First-principles data

Within r2SCAN, Cr3Se8 [R-3] is found to have a magnetic polarization (J = μ_0M) from r2SCAN of 0.41 T, a magnetic anisotropy field μ₀H_K calculated self-consistently with r²SCAN of 4.0 T, an upper bound on (BH)_max from self-consistent r2SCAN of 33 kJ/m³ and a κ (magnetic hardness, r2SCAN, self-consistent) of 2.21.